DFT results

formula  space group  system  method  remark  result
AgCa$_2$O$_6$Ta  P2$_1$/m  -  a learned potential, harmonic, on a structure that the potential relaxed and DFT didn't  -  first phononic band gap edge ratio from a machine-learned interatomic potential (upper/lower, 1 when there is no gap) 1.09; zero-point energy from a machine-learned potential 63.3 meV per atom; vibrational contribution to the entropy at T = 298 K (ML potential) 204 J/(mol K)
SnTi$_2$Zn  C2/m  -  PBEsol+DMFT  -  Sommerfeld coefficient 10.088 mJ/(mol K²)
Ir3ZnAl2  P4/mmm  -  r²SCAN  -  energy above hull (E$_{hull}$) 0.0 meV per atom; cohesive energy 5.83 eV per atom; electronic density of states at the Fermi level N(E$_F$) 0.16 per eV per atom; bare electronic specific heat coefficient γ 2.28 mJ/(mol K²); D$_{calc}$ 14.35 g/cm3; formation energy with SOC -0.794 eV per atom
IO$_9$PrV$_2$  Pbcm  -  r²SCAN  -  C$_V$ at 50 K 46 J/(mol K); C$_V$ at 100 K 114 J/(mol K); C$_V$ at 200 K 196 J/(mol K); C$_V$ at 298 K 240 J/(mol K); C$_V$ at 600 K 295 J/(mol K); C$_V$ at 1000 K 313 J/(mol K)
delafossite CoCuO$_2$  R-3m  element: Cu  r²SCAN, harmonic  -  ratio of the frequencies just above and just below the lowest phonon gap in r2SCAN (1 for a gapless spectrum) 1.08; r2SCAN ZPE 76.4 meV per atom; phonon entropy at 298 K calculated with r2SCAN 67.2 J/(mol K); r2SCAN Cu-projected mean phonon frequency ⟨ω⟩ 175 cm^-1; average force constant of the Cu atoms from the r2SCAN meta-GGA 174 N/m; single-axis r.m.s. atomic displacement √⟨u²⟩ of Cu at T = 0 K (r2SCAN meta-GGA) 0.0444 Å
a-In$_{0.14}$Ge$_{0.29}$Te$_{0.17}$Se$_{0.4}$  -  -  r²SCAN+rVV10  a learned potential made the glass  vibrational entropy at 300 K 5.15 k_B per atom; ZPE 23.8 meV per atom
Cs7Ag4  C2/m  -  r²SCAN+rVV10, harmonic, at constant volume  -  C$_v$ (r2SCAN, harmonic, T = 298 K) 272 J/(mol K)
Cu$_4$Ga$_3$SnSr$_2$  P-4m2  -  r²SCAN  -  energy above hull (E$_{hull}$) 80 meV per atom; cohesive energy 3.41 eV per atom; electronic density of states at the Fermi level N(E$_F$) 0.42 per eV per atom; bare electronic specific heat coefficient γ 9.9 mJ/(mol K²); D$_{calc}$ 6.44 g/cm3; formation energy with SOC -0.315 eV per atom
Pt$_5$Sc$_4$Ti  P4/mmm  -  r²SCAN  -  energy above hull (E$_{hull}$) 58 meV per atom; cohesive energy 6.12 eV per atom; electronic density of states at the Fermi level N(E$_F$) 0.75 per eV per atom; bare electronic specific heat coefficient γ 17.8 mJ/(mol K²); D$_{calc}$ 11.51 g/cm3; formation energy with SOC -1.185 eV per atom
tetragonal CMn2Sc2Si2  No. 139  -  r²SCAN  -  energy above hull (E$_{hull}$) 53 meV per atom; cohesive energy 5.06 eV per atom; electronic density of states at the Fermi level N(E$_F$) 0.52 per eV per atom; bare electronic specific heat coefficient γ 8.54 mJ/(mol K²); D$_{calc}$ 4.25 g/cm3
Bi$_2$In  I4/mmm  -  r²SCAN+rVV10  -  energy above hull (E$_{hull}$) 136 meV per atom; cohesive energy 2.47 eV per atom; electronic density of states at the Fermi level N(E$_F$) 0.42 per eV per atom; bare electronic specific heat coefficient γ 3.00 mJ/(mol K²); D$_{calc}$ 9.72 g/cm3; formation energy with SOC 0.098 eV per atom
CrHf$_2$N$_4$Ti  Imma  Imma order with 46% unlike pairs  PBEsol+DMFT  -  Sommerfeld coefficient 25.808 mJ/(mol K²)